Compound; Symmetry; Theory; Result
Rh2TiSn; I4/mmm; PBE0; "volume of the unit cell 122.6 Å³; number of formula units Z 2"
LiGaSiAs₂Te; No. 9; r2SCAN+rVV10; "volume of the unit cell 577.0 Å³; number of formula units Z 4"
In₂AlAsP₂; No. 186; r2SCAN+rVV10; "volume of the unit cell 879.1 Å³; number of atoms in the cell 36"
TiRh; No. 10; HISS; "volume of the unit cell 86.86 Å³; number of formula units Z 3"